| Formula | Space group | Method | Result |
|---|---|---|---|
| hexagonal Mo2Fe3Ni | P63/mmc | r2SCAN meta-GGA | interband contribution to ε2 at 0.5 eV 111; interband contribution to ε2 at 0.75 eV 92; interband contribution to ε2 at 1 eV 58; interband contribution to ε2 at 1.25 eV 51; interband contribution to ε2 at 1.5 eV 44; interband contribution to ε2 at 2 eV 33 |
| tetragonal BaMgRhZn2 | P4/mmm | r2SCAN meta-GGA | interband contribution to ε2 at 0.5 eV 11; interband contribution to ε2 at 0.75 eV 8.4; interband contribution to ε2 at 1 eV 5.7; interband contribution to ε2 at 1.25 eV 4.2; interband contribution to ε2 at 1.5 eV 5.1; interband contribution to ε2 at 2 eV 11 |
| cubic Mg2CuAg | Fm-3m | r2SCAN meta-GGA | interband contribution to ε2 at 0.5 eV 11; interband contribution to ε2 at 0.75 eV 20; interband contribution to ε2 at 1 eV 11; interband contribution to ε2 at 1.25 eV 9.9; interband contribution to ε2 at 1.5 eV 13; interband contribution to ε2 at 2 eV 24 |
| monoclinic BiIrTe | P21/c | r2SCAN+rVV10 | interband contribution to ε2 at 3 eV 21; interband contribution to ε2 at 5 eV 11 |
| SrPd2SnSb | P4/nmm | r2SCAN meta-GGA | interband contribution to ε2 at 0.5 eV 47; interband contribution to ε2 at 0.75 eV 33; interband contribution to ε2 at 1 eV 23; interband contribution to ε2 at 1.25 eV 18; interband contribution to ε2 at 1.5 eV 17; interband contribution to ε2 at 2 eV 8.2 |
| orthorhombic Mg5PdAu6 | Immm | r2SCAN meta-GGA | interband contribution to ε2 at 0.5 eV 98; interband contribution to ε2 at 0.75 eV 54; interband contribution to ε2 at 1 eV 32; interband contribution to ε2 at 1.25 eV 23; interband contribution to ε2 at 1.5 eV 17; interband contribution to ε2 at 2 eV 14 |
| tetragonal ScCoRh2B | P4/mmm | r2SCAN meta-GGA | interband contribution to ε2 at 0.5 eV 14; interband contribution to ε2 at 0.75 eV 17; interband contribution to ε2 at 1 eV 19; interband contribution to ε2 at 1.25 eV 24; interband contribution to ε2 at 1.5 eV 31; interband contribution to ε2 at 2 eV 27 |
| rhombohedral Sc3RuZn8 | R3m | r2SCAN meta-GGA | interband contribution to ε2 at 3 eV 15; interband contribution to ε2 at 5 eV 11 |
| tetragonal Sc4Cd3Al | P4/mmm | r2SCAN meta-GGA | interband contribution to ε2 at 3 eV 9.9; interband contribution to ε2 at 5 eV 7.4 |
| trigonal YMgPt2Zn2 | P-3m1 | r2SCAN meta-GGA | interband contribution to ε2 at 0.5 eV 38; interband contribution to ε2 at 0.75 eV 47; interband contribution to ε2 at 1 eV 42; interband contribution to ε2 at 1.25 eV 26; interband contribution to ε2 at 1.5 eV 18; interband contribution to ε2 at 2 eV 16 |
| hexagonal Mg7Ga4 | P-6m2 | r2SCAN meta-GGA | interband contribution to ε2 at 3 eV 14; interband contribution to ε2 at 5 eV 2.1 |
| Zr3Cu4Sn6 | I4/mmm | r2SCAN meta-GGA | interband contribution to ε2 at 0.5 eV 44; interband contribution to ε2 at 0.75 eV 41; interband contribution to ε2 at 1 eV 47; interband contribution to ε2 at 1.25 eV 34; interband contribution to ε2 at 1.5 eV 32; interband contribution to ε2 at 2 eV 25 |
| hexagonal NdAuGe | P63mc | r2SCAN meta-GGA | interband contribution to ε2 at 0.5 eV 7.7; interband contribution to ε2 at 0.75 eV 7.5; interband contribution to ε2 at 1 eV 10; interband contribution to ε2 at 1.25 eV 51; interband contribution to ε2 at 1.5 eV 38; interband contribution to ε2 at 2 eV 21 |
| IrNb3S6 | P6322 | r2SCAN meta-GGA | interband contribution to ε2 at 3 eV 9.0; interband contribution to ε2 at 5 eV 11 |
| hexagonal Ti6NiTe2 | P-62m | r2SCAN meta-GGA | interband contribution to ε2 at 0.5 eV 40; interband contribution to ε2 at 0.75 eV 62; interband contribution to ε2 at 1 eV 41; interband contribution to ε2 at 1.25 eV 35; interband contribution to ε2 at 1.5 eV 25; interband contribution to ε2 at 2 eV 20 |
| tetragonal Tb2Ni5C3 | P4/mbm | r2SCAN meta-GGA | interband contribution to ε2 at 0.5 eV 58; interband contribution to ε2 at 0.75 eV 39; interband contribution to ε2 at 1 eV 26; interband contribution to ε2 at 1.25 eV 26; interband contribution to ε2 at 1.5 eV 26; interband contribution to ε2 at 2 eV 13 |